Calculated properties

Q: What does r2SCAN give for Ba3C3N3Rh (space group #176) (at 4 GPa)?
A: The volumetric strain is -6.369 %.

Task: estimate the r2SCAN result for CrPd3 (space group #139) (at 5 GPa).
Answer: volumetric strain -2.792 %